Computed values

zavaritskite (BiOF) by r²SCAN → ρ_calc 9.30 g/cm³, signed distance to the hull of all other phases (positive above) -24 meV atom⁻¹, cohesive energy (E_coh) 3.92 eV atom⁻¹ [measured: density 9.1 g/cm³ (E0_1 type)]
NdAg2Si2 [I4/mmm] by r²SCAN → ρ_calc 7.23 g/cm³, signed distance to the hull of all other phases (positive above) -26 meV atom⁻¹, total DOS at the Fermi energy 0.21 per eV per atom